At the DFT (PBEsol) level, MnCo₃Fe₂ (#99) (remark: doubtful) shows a unit cell volume of 61.72 Å³ and a number of atoms in the cell of 6. At the rev-vdW-DF2 level, α-tin(II) oxide (#129) shows a unit cell volume of 71.96 Å³, a number of formula units Z of 2 and a volume per atom of 17.99 Å³. According to DFT (r2SCAN), NbSr₂N₃ (#36) has a unit cell volume (Z = 4) of 451.2 Å³. At the optB86b-vdW level, delafossite CuNdO₂ shows a unit cell volume (hexagonal axes, Z = 3) of 206.6 Å³.